Computed values

## Ba₃BSbO₃ [P6₃/mmc]
PBEsol results
directionally averaged long-wavelength refractive index: 2.367

## Fe₂Al₁₃ [P1̄]
r²SCAN results
DOS at the Fermi level: 0.37 per eV per atom

## Mg2InPN4 [Pmn21]
r²SCAN results
√⟨u_a²⟩ of P at 298 K: 0.054 angstrom
u_rms(P) along b at 298 K: 0.054 angstrom
root-mean-square displacement of phosphorus along the c axis at 298 K: 0.054 angstrom
√⟨u_a²⟩ of N at 298 K: 0.068 angstrom
u_rms(N) along b at 298 K: 0.066 angstrom
root-mean-square displacement of nitrogen along the c axis at 298 K: 0.069 angstrom

## CuIn₅Se₄S₄ [P4̄2m], holes
r2SCAN + SOC results
remark: The undoped crystal's own electrons and holes change the coefficient by 10 μV/K or more up to 10¹⁹ per cm³ at 600 K and up to 10²⁰ at 900 K, and the second set's often at heavier doping and lower temperature too. Those values, of which some even have their sign reversed, hang on the gap, and on giving electrons and holes the same relaxation time. r2SCAN usually makes a gap too narrow. HSE06 gives these bands a gap of 1.34 eV; The holes are so heavy that they may hop rather than move in bands, which the calculation assumes
S at carrier concentration 1e+19 cm⁻³ and T = 600 K: 591 μV/K
S at carrier concentration 1e+20 cm⁻³ and T = 600 K: 424 μV/K
S at carrier concentration 1e+21 cm⁻³ and T = 600 K: 226 μV/K

## LuCo₂CmO₆ [Pmc2₁]
r2SCAN+U results
nearest-neighbour Co–O distance: 1.90 angstrom
nearest-neighbour Lu–O distance: 2.21 angstrom
dNN(Cm–O): 2.29 angstrom

## Sr₂CaWO₆ [P2₁/c], Li-on-Ca substitution
r2SCAN with HSE06 band edges results
zero-phonon energy for electron capture at a centre of charge 0: 3.44 eV
lattice relaxation energy for electron capture by the 0 charge state: 1.41 eV
mean energy of the phonons coupled to electron capture by a center of charge 0: 47 meV
lower bound to the Huang-Rhys S factor for electron capture at a centre in charge state 0: 29.7
classical barrier for nonradiative electron capture in the 0 charge state: 0.74 eV
photoluminescence peak energy for radiative recombination of a conduction-band electron with the defect in charge state 0: 2.04 eV

## CuRu₂O₆ [C2]
r2SCAN+U results
nearest-neighbour Ru–O distance: 1.89 angstrom
nearest-neighbour Cu–O distance: 1.93 angstrom

## Immm Nb3B4(001) on Fm-3m BaF2(110)
r2SCAN+rVV10 results
minimum distance across the interface d_min: 2.13 angstrom
interfacial dipole: 2.85 eV

## Ba₂CoIn [R3m]
BEEF-vdW results
density of states within about 0.2 eV of the Fermi energy: 1.289 states/eV per atom
average band velocity magnitude at EF: 2.104 10⁵ m/s

## Y2IrAgC [P4/mmm]
r²SCAN results
nearest-neighbour Ir–C distance: 1.92 angstrom
nearest-neighbour Y–C distance: 2.51 angstrom
nearest-neighbour Y–Ag distance: 3.16 angstrom

## HfCo8Zn3 [P3m1]
r²SCAN results
avg. Bader vol. (Hf): 13.0 Å3
avg. Bader vol. (Co): 12.4 Å3
avg. Bader vol. (Zn): 12.6 Å3

## ScMn₂Co₉ [R3̄m]
r²SCAN results
occupation n_3d per Sc atom: 1.9
normalized first moment of the occupied Sc 3d projected density of states about EF: -2.45 eV
occupation n_3d per Mn atom: 5.6
normalized first moment of the occupied Mn 3d projected density of states about EF: -2.55 eV
occupation n_3d per Co atom: 7.8
normalized first moment of the occupied Co 3d projected density of states about EF: -2.93 eV

## Sr2AuSi [Amm2]
r²SCAN results
plasma frequency: 2.81 eV
root mean square (RMS) electron velocity on the Fermi surface: 4.23 ×10⁵ m/s
interconnect figure of merit ρλ: 28.7 ×10⁻¹⁶ Ω m²
smallest intraband plasma frequency: 1.70 eV
maximum plasma frequency: 3.62 eV
resistivity–mean free path product along the best axis: 19.1 ×10⁻¹⁶ Ω m²

## Cr₄InGaN₂ [P6̄m2]
r²SCAN results
shear modulus of elasticity: 98.6 GPa
elastic modulus: 239 GPa
ν: 0.21
density: 6.98 g/cc
bulk modulus under hydrostatic loading: 138 GPa
universal anisotropic index: 0.02

## NaMoF4 [P21/c]
r2SCAN+U results
E_hull: 0.0 meV per atom
density: 3.85 g/cc

## CeCoCr2O8 [Cm]
r2SCAN+U results
mean atoms-in-molecules (AIM) charge on Ce: 2.26 e
mean atoms-in-molecules (AIM) charge on Co: 1.51 e
mean atoms-in-molecules (AIM) charge on Cr: 2.15 e
mean atoms-in-molecules (AIM) charge on O: -1.01 e

## CsSnH [Ama2]
BLYP results
conduction-band effective mass: 0.16 m0

## Pb₃Cu₃(PO₄)₄ [C2/c]
r²SCAN results
saturation magnetisation μ_0M_s: 0.033 T

## Ti₄Nb₃Mo₄ [C2/m]
r²SCAN results
plasma frequency: 3.91 eV
root mean square (RMS) electron velocity on the Fermi surface: 3.02 ×10⁵ m/s
interconnect figure of merit ρλ: 10.6 ×10⁻¹⁶ Ω m²
smallest intraband plasma frequency: 3.17 eV
maximum plasma frequency: 4.95 eV
resistivity–mean free path product along the best axis: 6.80 ×10⁻¹⁶ Ω m²

## Sr₂MnSnO₆ [I4/m], +2.4% biaxial strain in the (001) plane
PBEsol results
min. optical phonon freq. at Γ (imag. as negative): -98.57 cm-1

## GaSi₃ [P3̄m1]
r²SCAN results
formation energy from the elements: 0.1 eV per atom

## SrCaAl₄O₈ [P2₁]
r²SCAN results
shear modulus of elasticity: 49 GPa
elastic modulus: 123 GPa

## BaNiGa₂ [Cmcm], +2.25% shear strain between [001] and [010]
HSE06 results
calculated electronic band gap: 0.0 eV

## Fm-3m Ag(110) on Pmn21 Te2SO7(110), fit 3
r2SCAN+rVV10 results
minimum distance across the interface d_min: 2.28 angstrom
interfacial dipole: -1.05 eV